Simulation summary

PET-OMat-S (machine-learned potential) gives Ti4CN3 in R-3m a volume of the unit cell (hexagonal axes, 24 atoms) of 234.3 Å³ and a volume per atom of 9.764 Å³.
PBE gives trigonal BiTa in No. 164 a volume of the unit cell (12 atoms) of 350.2 Å³.
SCAN predicts that orthorhombic NiPtMoV in No. 47 has a volume of the unit cell of 52.76 Å³, a number of atoms in the cell of 4 and a volume per atom of 13.19 Å³.
PBE+rVV10L predicts that rhombohedral GeSb2Se2Te2 in No. 160 has a volume of the unit cell (hexagonal axes) of 598.8 Å³ and a number of formula units Z of 3.
SevenNet-0+D3(BJ) (machine-learned potential) predicts that PbTiO3 in Amm2 has a volume of the unit cell (Z = 2) of 125.8 Å³ and a volume per atom of 12.58 Å³.
PBEsol predicts that rhombohedral SnPbO3 in No. 148 has a volume of the unit cell (hexagonal axes, Z = 6) of 494.3 Å³.
PET-MAD-S 1.6 (machine-learned potential) gives PbCdSn2Te3Se in Pmmm a volume of the unit cell of 246.3 Å³ and a number of formula units Z of 1.
PET-OMAD-S (machine-learned potential) predicts that trigonal SrMg2S3 in No. 164 has a volume of the unit cell of 121.0 Å³ and a number of formula units Z of 1.
PBEsol gives tetragonal Al4Ga2PdY in No. 123 a volume of the unit cell (Z = 1) of 144.4 Å³.
PBE gives cubic Fe2KS6 in No. 227 (remark: not the ground state) a volume of the unit cell (72 atoms) of 1506 Å³ and a volume per atom of 20.91 Å³.
rev-vdW-DF2 gives monoclinic Mo2TaN in No. 12 a volume of the unit cell of 108.8 Å³, a number of atoms in the cell of 8 and a volume per atom of 13.61 Å³.
PBEsol gives Ag5Al6 in C2/m a volume of the unit cell (Z = 2) of 357.3 Å³ and a volume per atom of 16.24 Å³.